HfS2 (space group R-3m), sheet, 3 layers
functional: HSE06+D3
cleaving energy: 0.25 J/m^2

Ge2SnF8 (space group C2/m), sheet, 1 layer
functional: r²SCAN+rVV10
cleaving energy: 0.23 J/m^2